DFT results

We ran LDA on Sr2CoRuFe2Si4 (C222, orthorhombic) and found that its electronic density of states near the Fermi level (within about 0.2 eV) is 0.620 states/eV per atom.

When CPb3 (Pmmn, orthorhombic) is calculated with OFR2, the electronic density of states near the Fermi level (within about 0.2 eV) is 0.462 states/eV per atom.

When Pd2Se3 (R-3m, rhombohedral) is calculated with optB88-vdW, the electronic density of states near the Fermi level (within about 0.2 eV) is 0.543 states/eV per atom.

When ordered W0.25Mo0.75N (C2/m, monoclinic) is calculated with PBEsol, the electronic density of states near the Fermi level (within about 0.2 eV) is 0.441 states/eV per atom.

When Ti5WNi4 (P4/mmm) is calculated with PBEsol, the electronic density of states near the Fermi level (within about 0.2 eV) is 1.218 states/eV per atom.

When Ti2Cu2Co2ZnAl (P-4m2, tetragonal) (in the Ti2Ir2Co2ZnAl lattice) is calculated with MS0, the electronic density of states near the Fermi level (within about 0.2 eV) is 0.893 states/eV per atom.

When BaCuZnIn (R3m, rhombohedral) (in the BaPtZnIn lattice) is calculated with HSE06, the electronic density of states near the Fermi level (within about 0.2 eV) is 0.598 states/eV per atom and the average electron speed at the Fermi level is 4.709 10⁵ m/s.

When RuRh2Pt (I-4m2, tetragonal) is calculated with r2SCAN+SOC, the electronic density of states near the Fermi level (within about 0.2 eV) is 1.161 states/eV per atom and the average electron speed at the Fermi level is 4.341 10⁵ m/s.

We ran vdW-DF-C09 on Fe7Ni (Cmmm) (+3.6% biaxial strain in the (001) plane, other dimensions held) and found that its electronic density of states near the Fermi level (within about 0.2 eV) is 1.022 states/eV per atom, its spin polarisation in the vicinity of the Fermi level is 7.59 % and its max. atomic spin moment ms is 2.513 μ_B.

When ordered Zr2Ge0.5Si0.5 (I422, tetragonal) ((100) in-plane biaxial strain of -1.5%) is calculated with r2SCAN, the electronic density of states near the Fermi level (within about 0.2 eV) is 0.429 states/eV per atom, the strain energy Es is 7.660 meV/atom and the ⟨σ∥⟩ (tension positive) is -4.298 GPa.

When Ca3Cd2Al (P4/mmm) is calculated with rev-vdW-DF2, the electronic density of states near the Fermi level (within about 0.2 eV) is 0.547 states/eV per atom.

When Ti2VSi3 (Amm2, orthorhombic) (under biaxial strain of +1.6% in the (100) plane, other dimensions fixed) is calculated with PBEsol, the electronic density of states near the Fermi level (within about 0.2 eV) is 0.686 states/eV per atom, the strain energy Es is 7.151 meV/atom and the ⟨σ∥⟩ (tension positive) is 4.953 GPa.

When Ge4C (R3m, rhombohedral) ((0001) in-plane biaxial strain of +2%) is calculated with HSE06, the electronic density of states near the Fermi level (within about 0.2 eV) is 0.065 states/eV per atom, the strain energy Es is 9.055 meV/atom and the ⟨σ∥⟩ (tension positive) is 3.798 GPa.

When InGa4As2Sb3 (R3m) (-0.75% uniaxial strain along [0001]) is calculated with MS-PBEl, the electronic density of states near the Fermi level (within about 0.2 eV) is 0.031 states/eV per atom.

When ordered NiGa0.5Al0.5 (Fm-3m, cubic) is calculated with MGGAC, the electronic density of states near the Fermi level (within about 0.2 eV) is 0.402 states/eV per atom and the average electron speed at the Fermi level is 7.514 10⁵ m/s.

When MgScCuSn (F-43m, cubic) is calculated with AM05 (remark: doubtful), the electronic density of states near the Fermi level (within about 0.2 eV) is 0.378 states/eV per atom and the average electron speed at the Fermi level is 4.483 10⁵ m/s.

We ran r2SCAN+SOC on SrMgTaPt2 (I-4m2, tetragonal) and found that its electronic density of states near the Fermi level (within about 0.2 eV) is 0.893 states/eV per atom.

When TiNbSe (P4/nmm) is calculated with rVV10, the electronic density of states near the Fermi level (within about 0.2 eV) is 0.654 states/eV per atom, the Hill shear modulus is 39.42 GPa, the Hill Young's modulus EH is 98.84 GPa, the elastic modulus C11 is 195.4 GPa, the elastic modulus C12 is 76.72 GPa and the elastic modulus C13 is 27.93 GPa.

When Ca4SnP (P4/mmm, tetragonal) is calculated with MS1, the electronic density of states near the Fermi level (within about 0.2 eV) is 0.396 states/eV per atom.

We ran PBEsol on VIr2Zn (110) (P4/mmm, tetragonal) (thickness t = 3.9 Å) and found that its electronic density of states near the Fermi level (within about 0.2 eV) is 0.789 states/eV per atom.

We ran LDA on TiNiGe (P-6m2, hexagonal) and found that its electronic density of states near the Fermi level (within about 0.2 eV) is 0.677 states/eV per atom and its average electron speed at the Fermi level is 2.967 10⁵ m/s.

When Heusler Co2MnGa ((111) in-plane biaxial strain of -1%) is calculated with N12, the electronic density of states near the Fermi level (within about 0.2 eV) is 0.514 states/eV per atom, the average electron speed at the Fermi level is 1.811 10⁵ m/s, the spin polarisation in the vicinity of the Fermi level is 79.05 %, the max. atomic spin moment ms is 2.589 μ_B, the strain energy Es is 3.300 meV/atom and the ⟨σ∥⟩ (tension positive) is -4.559 GPa. Experimentally, unstrained Co2MnGa (L21, Fm-3m) has an ordered moment of 3 μB (for Mn).

We ran HSE06 on Ti3HfCN3 (P4mm, tetragonal) and found that its electronic density of states near the Fermi level (within about 0.2 eV) is 0.286 states/eV per atom.

We ran HSE06 on ordered NbGa0.5Al1.5 (R-3m, rhombohedral) (at 9 GPa) and found that its electronic density of states near the Fermi level (within about 0.2 eV) is 0.467 states/eV per atom.